DFT results

crystal; symmetry; method; bulk modulus K [GPa]
orthorhombic Au3Zn; Immm, No. 71; MACE-MPA-0 (machine-learned potential); 122
hexagonal molybdic anhydride (MoO3); P63, No. 173; r2SCAN+U; 80
hexagonal ZrCoGe; P-62m, No. 189; r²SCAN; 150
cubic PbTiF6; Fm-3m, No. 225; vdW-DF-cx; 55
Ba3CaMo2O9; C2; r2SCAN+U; 118
monoclinic BeSiBiP; Cc, No. 9; r²SCAN; 72
orthorhombic Co5Pt4Ni; Pmmm, No. 47; DFT-LDA; 272
tetragonal AlMoO(PO4)2; P4/ncc, No. 130; r2SCAN+U; 33
tetragonal Mo2RuNi; I4/mmm, No. 139; MACE-MPA-0 (machine-learned potential); 250
monoclinic Cd4Hg3S6Se; Cm, No. 8; PET-OMat-S (machine-learned potential); 50
monoclinic Mg2TaN3; C2/m, No. 12; optPBE-vdW; 188
tetragonal Sc3TiPd4; P4/mmm, No. 123; r²SCAN; 125
tetragonal Fe5Ni4; I4/mmm, No. 139; r²SCAN; 189
monoclinic Hf2CoCu; P21/m, No. 11; r²SCAN; 151
triclinic Ca2Fe22O33; P1, No. 1; r2SCAN+U; 169
hexagonal W2Fe3Si; P63/mmc, No. 194; r²SCAN; 238
Sc12Ni5Pb; Immm; r²SCAN; 79
C15 HfNi2; Fd-3m, No. 227; PET-OMat-S (machine-learned potential); 174
monoclinic V3O4F2; Pc, No. 7; r2SCAN+U; 181
trigonal LiPd2Cu9; P-3m1, No. 164; PET-OMat-S (machine-learned potential); 128
Ti6AlSi; P-6m2; r²SCAN; 130
monoclinic Ca2FeNb2O8; C2/c, No. 15; r2SCAN+U; 110
Co6NiPt; C2/m; r²SCAN; 213
MgCrN2; P63/mmc; r²SCAN; 211